First-principles data

According to DFT-r2SCAN, VNiRhGa [I4̄m2, tetragonal] has a states at the Fermi level per eV per atom of its element (V 3d) of 0.70, a states at the Fermi level per eV per atom of its element (Ni 3d) of 0.30, a states at the Fermi level per eV per atom of its element (Rh 4d) of 0.26, a states at the Fermi level per eV per atom of its element (Ga 4s) of 0.008 and a states at the Fermi level per eV per atom of its element (Ga 4p) of 0.11.
At the DFT-r2SCAN level, ordered NbGe₀.₅Si₀.₅Sb [P4̄m2, tetragonal] shows a states at the Fermi level per eV per atom of its element (Nb 4d) of 0.38, a states at the Fermi level per eV per atom of its element (Ge 4s) of 0.005, a states at the Fermi level per eV per atom of its element (Ge 4p) of 0.039, a states at the Fermi level per eV per atom of its element (Si 3p) of 0.042, a states at the Fermi level per eV per atom of its element (Sb 5s) of 0.007 and a states at the Fermi level per eV per atom of its element (Sb 5p) of 0.071.
According to DFT-r2SCAN, Cu₃HfSe₄ [P4̄3m, cubic] has a states at the Fermi level per eV per atom of its element (Cu 3d) of 0.98, a states at the Fermi level per eV per atom of its element (Hf 5d) of 0.48 and a states at the Fermi level per eV per atom of its element (Se 4p) of 1.01.
At the DFT-r2SCAN level, Zr₆Ni₁₆Al₇ [Fm3̄m, cubic] shows a states at the Fermi level per eV per atom of its element (Zr 4d) of 0.85, a states at the Fermi level per eV per atom of its element (Ni 3d) of 0.60 and a states at the Fermi level per eV per atom of its element (Al 3p) of 0.43.
At the DFT-r2SCAN level, La3Rh2Au4 [C2/m] shows a states at the Fermi level per eV per atom of its element (La 5d) of 0.56, a states at the Fermi level per eV per atom of its element (La 4f) of 0.075, a states at the Fermi level per eV per atom of its element (Rh 4d) of 0.35 and a states at the Fermi level per eV per atom of its element (Au 5d) of 0.058.
At the DFT-r2SCAN level, CeRh₃ [Pm3̄m, cubic] shows a states at the Fermi level per eV per atom of its element (Ce 5d) of 0.39, a states at the Fermi level per eV per atom of its element (Ce 4f) of 0.32 and a states at the Fermi level per eV per atom of its element (Rh 4d) of 0.66.
According to DFT-r2SCAN, MgCoB₄ [Pbam, orthorhombic] has a states at the Fermi level per eV per atom of its element (Co 3d) of 0.37 and a states at the Fermi level per eV per atom of its element (B 2p) of 0.077.
At the DFT-r2SCAN level, Sc₂Ru₅SiB₂ [P4/mbm, tetragonal] shows a states at the Fermi level per eV per atom of its element (Sc 3d) of 0.41, a states at the Fermi level per eV per atom of its element (Ru 4d) of 1.13, a states at the Fermi level per eV per atom of its element (Si 3p) of 0.17 and a states at the Fermi level per eV per atom of its element (B 2p) of 0.15.
According to DFT-r2SCAN, SrScIn [P4/nmm, tetragonal] has a states at the Fermi level per eV per atom of its element (Sr 4d) of 0.050, a states at the Fermi level per eV per atom of its element (Sc 3d) of 0.13, a states at the Fermi level per eV per atom of its element (In 5s) of 0.001 and a states at the Fermi level per eV per atom of its element (In 5p) of 0.17.
According to DFT-r2SCAN, Y₆Ru₅Au [Immm, orthorhombic] has a states at the Fermi level per eV per atom of its element (Y 4d) of 0.38, a states at the Fermi level per eV per atom of its element (Ru 4d) of 0.47 and a states at the Fermi level per eV per atom of its element (Au 5d) of 0.067.
At the DFT-r2SCAN level, Hf₂Cu₂Zn₁₅ [R3̄m, rhombohedral] shows a states at the Fermi level per eV per atom of its element (Hf 5d) of 0.95, a states at the Fermi level per eV per atom of its element (Cu 3d) of 0.064 and a states at the Fermi level per eV per atom of its element (Zn 3d) of 0.007.
At the DFT-r2SCAN level, ordered Ta₀.₅Nb₂.₅C₂ [C2/m, monoclinic] shows a states at the Fermi level per eV per atom of its element (Ta 5d) of 0.26, a states at the Fermi level per eV per atom of its element (Nb 4d) of 0.44 and a states at the Fermi level per eV per atom of its element (C 2p) of 0.070.
At the DFT-r2SCAN level, MgRuIn [Cmcm, orthorhombic] shows a states at the Fermi level per eV per atom of its element (Ru 4d) of 0.87, a states at the Fermi level per eV per atom of its element (In 5s) of 0.054 and a states at the Fermi level per eV per atom of its element (In 5p) of 0.24.
According to DFT-r2SCAN, Nb₄SnC₂P [P6̄m2, hexagonal] has a states at the Fermi level per eV per atom of its element (Nb 4d) of 0.67, a states at the Fermi level per eV per atom of its element (Sn 5s) of 0.046, a states at the Fermi level per eV per atom of its element (Sn 5p) of 0.24, a states at the Fermi level per eV per atom of its element (C 2p) of 0.098 and a states at the Fermi level per eV per atom of its element (P 3p) of 0.097.
At the DFT-r2SCAN level, ScMn₆Sn₆ [P6/mmm, hexagonal] shows a states at the Fermi level per eV per atom of its element (Sc 3d) of 0.77, a states at the Fermi level per eV per atom of its element (Mn 3d) of 0.68, a states at the Fermi level per eV per atom of its element (Sn 5s) of 0.024 and a states at the Fermi level per eV per atom of its element (Sn 5p) of 0.26.
At the DFT-r2SCAN level, Nb₂CoRh₅ [Amm2, orthorhombic] shows a states at the Fermi level per eV per atom of its element (Nb 4d) of 0.38, a states at the Fermi level per eV per atom of its element (Co 3d) of 0.50 and a states at the Fermi level per eV per atom of its element (Rh 4d) of 0.50.